First-principles data

ordered Cd0.5Zn0.5Te (P-4m2, tetragonal) / SCAN / conventional cell volume 125.8 Å³ / number of atoms in the cell 4
Cs3Cd2Cl7 (I4/mmm) / r²SCAN+rVV10 / conventional cell volume 743.0 Å³ / number of atoms in the cell 24
Cu4NiO5 (Pmmn) / r2SCAN meta-GGA / conventional cell volume 199.8 Å³ / number of atoms in the cell 20 / volume per atom 9.990 Å³
SnGe8Pb3 (Pmm2, orthorhombic) / HSE06 hybrid DFT / conventional cell volume (12 atoms) 338.4 Å³ / volume per atom 28.20 Å³
Na2MgSbH (P4/mmm, tetragonal) / PET-MAD-S 1.6 (machine-learned potential) / conventional cell volume 95.35 Å³ / number of atoms in the cell 5
TaMoNiAl (F-43m, cubic) / r²SCAN+rVV10 / conventional cell volume (16 atoms) 232.6 Å³ / volume per atom 14.54 Å³
AgNb2Se4 (Cm, monoclinic) / r2SCAN meta-GGA / conventional cell volume (28 atoms) 645.1 Å³ / volume per atom 23.04 Å³
ScAl2N3 (Cmc21, orthorhombic) / DFT (PBEsol) / conventional cell volume (Z = 4) 274.7 Å³ / volume per atom 11.45 Å³
Sr2TiSnO6 (P4/mmm, tetragonal) / DFT-LDA / conventional cell volume (Z = 1) 123.5 Å³
WTaS2Se2 (P-6m2, hexagonal) / DFT-LDA / conventional cell volume (6 atoms) 114.0 Å³
Cd2Ta2O7 (Fd-3m) / HSE06 hybrid DFT / conventional cell volume (88 atoms) 1123 Å³
NbMoSe2S2 (P-6m2, hexagonal) / DFT-LDA / conventional cell volume (Z = 2) 225.4 Å³ / volume per atom 18.79 Å³
Pb6Zn2TeSSe6 (I4mm, tetragonal) / SevenNet-0 (machine-learned potential) / conventional cell volume 911.1 Å³ / number of atoms in the cell 32 / volume per atom 28.47 Å³
TlVBr4 (C2/m, monoclinic) / r²SCAN+U+rVV10 / conventional cell volume 354.7 Å³ / number of formula units Z 2
ReSSe (R3m) / PBE+D3(BJ) / conventional cell volume (hexagonal axes) 160.9 Å³ / number of formula units Z 3 / volume per atom 17.88 Å³
MgAl2SiO6 (R-3, rhombohedral) / MACE-MPA-0 (machine-learned potential) / conventional cell volume (hexagonal axes, 30 atoms) 275.3 Å³ / volume per atom 9.176 Å³